Simulation summary

At the DFT-r2SCAN level, Tl4Ag2Se3 [C2/m] shows a crystallographic density Dx of 8.44 g/cm3, an E_compound − E_competing phases of 17 meV per atom and a cohesive energy (E_coh) of 2.75 eV/atom.
At the DFT-PBE level, intermetallic Ti5Ga [No. 187] shows a crystallographic density Dx of 5.06 g/cm3, an E_compound − E_competing phases of 111 meV per atom, a cohesive energy (E_coh) of 4.94 eV/atom and a N(EF) of 1.08 per eV per atom.
At the DFT-r2SCAN level, intermetallic Ba4InSn3 [No. 25] shows a crystallographic density Dx of 5.22 g/cm3, an E_compound − E_competing phases of 10 meV per atom, a cohesive energy (E_coh) of 3.33 eV/atom and a N(EF) of 0.41 per eV per atom.
According to DFT-r2SCAN, the indium aluminum oxide InAlO3 [No. 160] has a crystallographic density Dx of 5.80 g/cm3 and a cohesive energy (E_coh) of 5.44 eV/atom.
According to DFT-r2SCAN, SrLuRu4Ge4 [P4/mmm] has a crystallographic density Dx of 8.69 g/cm3, an E_compound − E_competing phases of 3 meV per atom, a cohesive energy (E_coh) of 5.27 eV/atom and a N(EF) of 0.50 per eV per atom.
At the DFT-r2SCAN level, the calcium lanthanum tantalum antimonide CaLa2TaSb5 [No. 63] shows a crystallographic density Dx of 7.36 g/cm3, an E_compound − E_competing phases of 58 meV per atom, a cohesive energy (E_coh) of 4.33 eV/atom and a N(EF) of 0.36 per eV per atom.
At the r2SCAN+D4 level, HfNI [No. 129] shows a crystallographic density Dx of 8.01 g/cm3 and an E_compound − E_competing phases of 122 meV per atom.
According to r2SCAN+rVV10, cation-ordered rock-salt Li3NbO4 has a crystallographic density Dx of 4.03 g/cm3, an E_compound − E_competing phases of -39 meV per atom and a cohesive energy (E_coh) of 5.54 eV/atom.
At the rev-vdW-DF2 level, ScSBr [No. 59] shows a crystallographic density Dx of 3.44 g/cm3.
According to r2SCAN+rVV10, the thallium palladium selenide Tl2PdSe2 [No. 55] has a crystallographic density Dx of 8.82 g/cm3, an E_compound − E_competing phases of -4 meV per atom and a cohesive energy (E_coh) of 3.34 eV/atom.
At the DFT-r2SCAN level, the sodium rhodium selenide Na2Rh3Se6 [No. 12] shows a crystallographic density Dx of 5.72 g/cm3, a cohesive energy (E_coh) of 3.77 eV/atom and a N(EF) of 0.86 per eV per atom.
At the DFT-r2SCAN level, intermetallic ZrCu4Al [No. 216] shows a crystallographic density Dx of 7.49 g/cm3, an E_compound − E_competing phases of 83 meV per atom, a cohesive energy (E_coh) of 4.35 eV/atom and a N(EF) of 0.51 per eV per atom.
At the r2SCAN+rVV10 level, SrAu2GeSe4 [No. 23] shows a crystallographic density Dx of 6.84 g/cm3 and a cohesive energy (E_coh) of 3.76 eV/atom.
According to DFT-r2SCAN, the silver scandium sulfide AgScS2 [No. 166] has a crystallographic density Dx of 4.63 g/cm3, an E_compound − E_competing phases of 29 meV per atom and a cohesive energy (E_coh) of 4.59 eV/atom.
At the r2SCAN+U level, Ba2NbMoO6 [P42/mmc] shows a crystallographic density Dx of 6.66 g/cm3 and an E_compound − E_competing phases of 37 meV per atom.
According to r2SCAN+rVV10, the sodium gold sulfide NaAu3S2 [No. 166] has a crystallographic density Dx of 7.45 g/cm3, an E_compound − E_competing phases of 50 meV per atom and a cohesive energy (E_coh) of 3.48 eV/atom.
According to DFT-r2SCAN, the potassium sodium silver telluride K2NaAgTe2 [No. 115] has a crystallographic density Dx of 3.99 g/cm3, an E_compound − E_competing phases of 15 meV per atom and a cohesive energy (E_coh) of 2.68 eV/atom.
According to DFT-PBEsol, Na2Sr2Tl [I4/mmm] has a crystallographic density Dx of 3.76 g/cm3 and a N(EF) of 0.64 per eV per atom.
At the r2SCAN+rVV10 level, KSrNbTcO6 [F-43m] shows a crystallographic density Dx of 5.50 g/cm3 and a cohesive energy (E_coh) of 6.00 eV/atom.
According to DFT-r2SCAN, the lanthanum nickel zinc silicide LaNiZnSi2 [No. 119] has a crystallographic density Dx of 6.20 g/cm3, an E_compound − E_competing phases of 19 meV per atom, a cohesive energy (E_coh) of 4.54 eV/atom and a N(EF) of 0.29 per eV per atom.
According to DFT-PBE, V3BC2 [No. 63] has a crystallographic density Dx of 5.70 g/cm3, a cohesive energy (E_coh) of 6.94 eV/atom and a N(EF) of 0.48 per eV per atom.
At the DFT-r2SCAN level, YbHBr [P4/nmm] shows a crystallographic density Dx of 7.13 g/cm3, an E_compound − E_competing phases of -26 meV per atom and a cohesive energy (E_coh) of 3.38 eV/atom.
According to DFT-r2SCAN, the scandium iron carbide ScFeC2 [No. 129] (NSP calculation) has a crystallographic density Dx of 5.16 g/cm3, a cohesive energy (E_coh) of 6.18 eV/atom and a N(EF) of 0.72 per eV per atom.
According to vdW-DF3-opt2, K2Ag3Cl [P321] has a crystallographic density Dx of 3.94 g/cm3, an E_compound − E_competing phases of 99 meV per atom and a N(EF) of 0.25 per eV per atom.